Q: What does r2SCAN give for AgIrS$_{2}$ in P2$_{1}$/m (at 300 K)?
A: The frequency below which phonons contribute 50% of κ$_{L}$ is 112 cm-1 and the frequency below which phonons contribute 90% of κ$_{L}$ is 160 cm-1.

Task: estimate the r2SCAN result for LaAcO2Te in I4mm (at 600 K).
Answer: frequency below which phonons contribute 50% of κ$_{L}$ 58 cm-1 and frequency below which phonons contribute 90% of κ$_{L}$ 324 cm-1

Q: What does r2SCAN+rVV10 give for InTe in R-3m (at 600 K)?
A: The frequency below which phonons contribute 50% of κ$_{L}$ is 30 cm-1 and the frequency below which phonons contribute 90% of κ$_{L}$ is 58 cm-1.

Task: estimate the r2SCAN+U result for SmCrO3 in Pnma (at 600 K).
Answer: frequency below which phonons contribute 50% of κ$_{L}$ 64 cm-1 and frequency below which phonons contribute 90% of κ$_{L}$ 255 cm-1

Q: What does r2SCAN give for TeZr in P-6m2 (at 300 K)?
A: The frequency below which phonons contribute 50% of κ$_{L}$ is 84 cm-1 and the frequency below which phonons contribute 90% of κ$_{L}$ is 139 cm-1.

Task: estimate the r2SCAN+U result for As$_{2}$HfMnO$_{8}$ in I-4m2 (at 300 K).
Answer: frequency below which phonons contribute 50% of κ$_{L}$ 73 cm-1 and frequency below which phonons contribute 90% of κ$_{L}$ 178 cm-1

Q: What does r2SCAN give for FeSSe in Pmn2$_{1}$ (at 300 K)?
A: The frequency below which phonons contribute 50% of κ$_{L}$ is 116 cm-1 and the frequency below which phonons contribute 90% of κ$_{L}$ is 227 cm-1.

Q: What does r2SCAN+rVV10 give for Hf$_{3}$Te$_{2}$ in I4/mmm (at 600 K)?
A: The frequency below which phonons contribute 50% of κ$_{L}$ is 46 cm-1 and the frequency below which phonons contribute 90% of κ$_{L}$ is 116 cm-1.

Q: What does r2SCAN give for Ce$_{3}$FeInS$_{7}$ in P6$_{3}$ (at 300 K)?
A: The frequency below which phonons contribute 50% of κ$_{L}$ is 31 cm-1 and the frequency below which phonons contribute 90% of κ$_{L}$ is 83 cm-1.

Q: What does r2SCAN give for FNdSe in P4/nmm (at 300 K)?
A: The frequency below which phonons contribute 50% of κ$_{L}$ is 68 cm-1 and the frequency below which phonons contribute 90% of κ$_{L}$ is 161 cm-1.

Task: estimate the r2SCAN result for Cu$_{3}$O$_{8}$P$_{2}$ in P-1 (at 300 K).
Answer: frequency below which phonons contribute 50% of κ$_{L}$ 68 cm-1 and frequency below which phonons contribute 90% of κ$_{L}$ 208 cm-1

Task: estimate the r2SCAN result for YZnAsO in P4/nmm (at 300 K).
Answer: frequency below which phonons contribute 50% of κ$_{L}$ 66 cm-1 and frequency below which phonons contribute 90% of κ$_{L}$ 402 cm-1